Simulation summary

With r2SCAN+rVV10, we obtain for a C10H8ClMnN3O2(100) slab (space group #2) (terminated by 2 H over H) a local moment on the manganese atoms nearest the surface of 4.20 Bohr magnetons.
With r²SCAN, we obtain for La4IrPtAu2 (space group P2/m) a partial DOS of La 5d states at EF per eV and La atom of 0.58, a partial DOS of La 4f states at EF per eV and La atom of 0.078, a partial DOS of Ir 5d states at EF per eV and Ir atom of 0.085, a partial DOS of Pt 5d states at EF per eV and Pt atom of 0.056 and a partial DOS of Au 5d states at EF per eV and Au atom of 0.028.